Computed values

When HfTi2C2N [P-3m1] is calculated with PET-OMat-S (machine-learned potential), the bulk modulus K is 246 GPa.

We ran HSE06 hybrid DFT on Li3BO3 [P2/c] and found that its calculated minimum direct band gap is 7.56 eV.

We ran r2SCAN+rVV10 on Zn2Te3O8 [C2/c] and found that its net magnetization is 0.00 Bohr magnetons per atom.

When PbCd(CO3)2 [R-3] is calculated with r2SCAN meta-GGA, the density is 5.59 g cm⁻³, the decomposition energy (negative if stable) is 16 meV per atom and the atomisation energy per atom is 5.10 eV per atom.